Simulation summary

crystal	space group	method	remark	result	expt.
La2CoRhSi4	Amm2	r2SCAN	-	logarithmic derivative of the magnetic moment with respect to volume 2.23; bulk modulus 110 GPa	-
CeRh2As2	P4/nmm	r2SCAN	-	logarithmic derivative of the magnetic moment with respect to volume 1.94; bulk modulus 138 GPa	-
Ti6ZnAl5	Cmmm	r2SCAN	-	logarithmic derivative of the magnetic moment with respect to volume 2.69; bulk modulus 114 GPa	-
PrCo4B4	P42/n	r2SCAN	4f moments left out	logarithmic derivative of the magnetic moment with respect to volume 9.03	-
Sc3Fe7Al2	R-3m	r2SCAN	-	logarithmic derivative of the magnetic moment with respect to volume 1.05; bulk modulus 113 GPa	-
CrMnAl2	P4mm	r2SCAN	-	logarithmic derivative of the magnetic moment with respect to volume 1.63; bulk modulus 93.1 GPa	-
Nb5VMo4	P4/mmm	r2SCAN	-	logarithmic derivative of the magnetic moment with respect to volume 7.71; bulk modulus 190 GPa	-
Sc2NbCo9	R-3m	r2SCAN	-	logarithmic derivative of the magnetic moment with respect to volume 1.20; bulk modulus 165 GPa	-
Co3Pd	P63/mmc	r2SCAN	-	logarithmic derivative of the magnetic moment with respect to volume 0.32; bulk modulus 206 GPa	-
Y2MnRh4P3	P-4m2	r2SCAN	-	logarithmic derivative of the magnetic moment with respect to volume 0.81; bulk modulus 168 GPa	-
Ce6Mg23Sb	Fm-3m	r2SCAN	-	logarithmic derivative of the magnetic moment with respect to volume 0.26; bulk modulus 39.0 GPa	-
Ti	P63/mmc	r2SCAN	-	logarithmic derivative of the magnetic moment with respect to volume 26.6; bulk modulus 107 GPa	Ti (hcp, P63/mmc): bulk modulus = 107 GPa (polycrystal)
CrMn2Co	P4/mmm	r2SCAN	-	logarithmic derivative of the magnetic moment with respect to volume 0.87; bulk modulus 119 GPa	-
YSc2Rh	Cmcm	r2SCAN	-	logarithmic derivative of the magnetic moment with respect to volume 0.55; bulk modulus 66.6 GPa	-
MgNiRhIn	F-43m	r2SCAN	-	logarithmic derivative of the magnetic moment with respect to volume 6.49; bulk modulus 135 GPa	-
FePt9Sn2	P4/mmm	r2SCAN	-	logarithmic derivative of the magnetic moment with respect to volume 0.24; bulk modulus 229 GPa	-
Fe4B3	C2/c	r2SCAN	-	logarithmic derivative of the magnetic moment with respect to volume 1.28; bulk modulus 218 GPa	-
Ba3Sr2Ca2	C2/m	r2SCAN	-	logarithmic derivative of the magnetic moment with respect to volume 0.01; bulk modulus 11.0 GPa	-
Ni6InP	R-3m	r2SCAN	-	logarithmic derivative of the magnetic moment with respect to volume 11.3; bulk modulus 179 GPa	-
TlEuS2	R-3m	r2SCAN+rVV10	-	logarithmic derivative of the magnetic moment with respect to volume 0.10; bulk modulus 44.5 GPa	-
Sr2Ca6Ru	Fm-3m	r2SCAN	-	logarithmic derivative of the magnetic moment with respect to volume -0.31; bulk modulus 16.0 GPa	-
ScMgCo	Cmcm	r2SCAN	-	logarithmic derivative of the magnetic moment with respect to volume 0.88; bulk modulus 59.6 GPa	-
Ta3FeN	Cmcm	r2SCAN	-	logarithmic derivative of the magnetic moment with respect to volume 2.83; bulk modulus 254 GPa	-